DFT (PBEsol) run on BaCaW2O8 in I-4 finished: conventional cell volume (24 atoms) = 355.7 Å³
r2SCAN meta-GGA run on Ir4Sb4TeS3 in R3 finished: conventional cell volume (hexagonal axes, 36 atoms) = 709.1 Å³
DFT-LDA run on diruthenium phosphide (Ru2P) in Fm-3m finished: conventional cell volume = 163.4 Å³, number of atoms in the cell = 12
DFT (PBEsol) run on calcium orthogermanate (Ca2GeO4) in P21/c finished: conventional cell volume = 395.6 Å³, number of atoms in the cell = 28
B3LYP run on In8RuSi7O28 in Cm finished: conventional cell volume (Z = 2) = 1097 Å³
r2SCAN meta-GGA run on Al2SnTe in I-42d finished: conventional cell volume = 485.0 Å³, number of atoms in the cell = 16
r2SCAN meta-GGA run on ThHf5N8 in P4332 finished: conventional cell volume (Z = 4) = 788.5 Å³
r²SCAN+rVV10 run on lead(II) oxide (PbO) in P63mc finished: conventional cell volume = 154.3 Å³, number of atoms in the cell = 8
r2SCAN meta-GGA run on ThSiN in R-3m finished: conventional cell volume (hexagonal axes) = 347.9 Å³, number of formula units Z = 6
r2SCAN meta-GGA run on Y2SbSe in P4/mmm finished: conventional cell volume = 108.2 Å³, number of formula units Z = 1
r²SCAN+rVV10 run on TaFeAs2 in Pnma finished: conventional cell volume (Z = 4) = 258.7 Å³, volume per atom = 16.17 Å³
r2SCAN meta-GGA run on GdPS in Pnma finished: conventional cell volume (Z = 4) = 242.8 Å³
DFT (PBEsol) run on lead metastannate (PbSnO3) in R-3 finished: conventional cell volume (hexagonal axes, Z = 6) = 499.6 Å³
DFT-LDA run on TiMo4N3 in Cccm finished: conventional cell volume = 350.7 Å³, number of atoms in the cell = 32, volume per atom = 10.96 Å³
DFT (PBE) run on GaAlPBi in P1 finished: conventional cell volume = 424.8 Å³, number of atoms in the cell = 16, volume per atom = 26.55 Å³
PET-MAD-S 1.6 (machine-learned potential) run on MgHgTe2 in Pmn21 finished: conventional cell volume (8 atoms) = 276.8 Å³